We ran PBEsol on Ba3ScRu2O9 (P-3m1, no. 164) and found that its unit-cell volume (Z = 1) is 193.8 Å³.
When K4Au4Se3S (Pm) is calculated with r2SCAN, the conventional cell volume is 390.1 Å³ and the number of formula units Z is 1.
We ran r2SCAN+rVV10 on HfAu (P4/nmm, no. 129) and found that its volume of the conventional unit cell is 76.12 Å³ and its number of atoms in the cell is 4.
When La3Mo14O30 (P-1, no. 2) is calculated with r2SCAN, the unit cell volume is 524.1 Å³, the number of formula units Z is 1 and the volume per atom is 11.15 Å³.